When Pb_Sn in ZnGa2SnN4 (Pmm2) (1 out of 4) is calculated with DFT (r2SCAN), the lattice parameter along the a axis is 3.292 Å, the b is 6.569 Å, the c-axis length is 4.650 Å, the average distance from the dopant site to its 4 nearest neighbors is 2.164 Å and the per-atom volume change ΔV/V_0 is 0.989 %.

When Pd substituting for Cu in Cu3Sn (P63/mmc) (1 in 18) is calculated with DFT (r2SCAN), the lattice parameter along the a axis is 5.529 Å, the c-axis length is 4.289 Å, the average distance from the dopant site to its 12 nearest neighbors is 2.736 Å and the per-atom volume change ΔV/V_0 is 1.029 %.

We ran DFT (r2SCAN) on C substituting for P in BaPt2P (I41/amd) (1 in 8) and found that its lattice parameter along the a axis is 5.268 Å, its c-axis length is 14.69 Å, its average distance from the dopant site to its 4 nearest neighbors is 2.032 Å and its per-atom volume change ΔV/V_0 is -2.703 %.

When ScPt2Zn (P6_3/mmc) is calculated with DFT (r2SCAN), the lattice parameter along the a axis is 4.270 Å and the c-axis length is 8.594 Å.